Computed values

| crystal | space group | theory | result |
|---|---|---|---|
| NaCaIrH6 | P4/nmm | DFT-HSE06 | unit-cell parameter a 5.144 Å; length of lattice vector c 7.241 Å; calculated density 4.530 g cm⁻³; average nearest-neighbor distance 1.865 Å; shortest Ca–X distance (X in the first shell) 2.523 Å; longest Ca–X distance (X = first-shell neighbor) 2.572 Å |
| Ga3Ho5 | P4/ncc | DFT-r2SCAN | partial DOS of Ho 5d states at E_F per eV and Ho atom 0.75; partial DOS of Ga 4s states at E_F per eV and Ga atom 0.019; partial DOS of Ga 4p states at E_F per eV and Ga atom 0.25 |